SnGe₂Te₃ in P3̄m1, trigonal was studied in r²SCAN+rVV10, where its average QTAIM atomic volume of Sn equals 24.9 Å³, its average QTAIM atomic volume of Ge equals 20.4 Å³ and its average QTAIM atomic volume of Te equals 33.8 Å³.